Task: estimate the DFT-r2SCAN result for Sc2PdAl8 (P4/mmm).
Answer: free-carrier plasma frequency 4.90 eV, RMS Fermi velocity 7.42 ×10⁵ m/s, λ × ρ0 15.9 ×10⁻¹⁶ Ω m², lowest free-carrier plasma energy 3.19 eV, ωp,max 5.56 eV and resistivity scaling figure of merit ρλ for the best axis 12.8 ×10⁻¹⁶ Ω m²

Task: estimate the DFT-r2SCAN result for Ti3Ni20B6 (Fm-3m).
Answer: free-carrier plasma frequency 2.51 eV, RMS Fermi velocity 1.78 ×10⁵ m/s and λ × ρ0 15.3 ×10⁻¹⁶ Ω m²

Task: estimate the DFT-r2SCAN result for Ca2PdZn4Ga3 (P-4m2).
Answer: free-carrier plasma frequency 5.22 eV, RMS Fermi velocity 7.43 ×10⁵ m/s, λ × ρ0 14.2 ×10⁻¹⁶ Ω m², lowest free-carrier plasma energy 4.02 eV, ωp,max 5.73 eV and resistivity scaling figure of merit ρλ for the best axis 11.7 ×10⁻¹⁶ Ω m²

Q: What does DFT-r2SCAN give for CrU2Se6 (P21/c)?
A: The free-carrier plasma frequency is 1.25 eV, the RMS Fermi velocity is 1.84 ×10⁵ m/s, the λ × ρ0 is 71.0 ×10⁻¹⁶ Ω m², the lowest free-carrier plasma energy is 0.86 eV, the ωp,max is 1.51 eV and the resistivity scaling figure of merit ρλ for the best axis is 55.3 ×10⁻¹⁶ Ω m².

Task: estimate the DFT-r2SCAN result for WMo3 (R-3m).
Answer: free-carrier plasma frequency 8.16 eV, RMS Fermi velocity 9.05 ×10⁵ m/s, λ × ρ0 7.08 ×10⁻¹⁶ Ω m², lowest free-carrier plasma energy 8.12 eV, ωp,max 8.23 eV and resistivity scaling figure of merit ρλ for the best axis 6.94 ×10⁻¹⁶ Ω m²

Task: estimate the DFT-r2SCAN result for ScCuGe2 (Cmcm).
Answer: free-carrier plasma frequency 4.16 eV, RMS Fermi velocity 5.97 ×10⁵ m/s, λ × ρ0 18.4 ×10⁻¹⁶ Ω m², lowest free-carrier plasma energy 2.79 eV, ωp,max 5.28 eV and resistivity scaling figure of merit ρλ for the best axis 12.2 ×10⁻¹⁶ Ω m²

Task: estimate the DFT-r2SCAN result for Sr2Al7Ge (P4mm).
Answer: free-carrier plasma frequency 4.58 eV, RMS Fermi velocity 7.59 ×10⁵ m/s, λ × ρ0 19.4 ×10⁻¹⁶ Ω m², lowest free-carrier plasma energy 2.12 eV, ωp,max 5.40 eV and resistivity scaling figure of merit ρλ for the best axis 14.4 ×10⁻¹⁶ Ω m²

Q: What does DFT-r2SCAN give for Ca6IrPt (P-31c)?
A: The free-carrier plasma frequency is 2.25 eV, the RMS Fermi velocity is 3.55 ×10⁵ m/s, the λ × ρ0 is 36.3 ×10⁻¹⁶ Ω m², the lowest free-carrier plasma energy is 2.24 eV, the ωp,max is 2.27 eV and the resistivity scaling figure of merit ρλ for the best axis is 35.8 ×10⁻¹⁶ Ω m².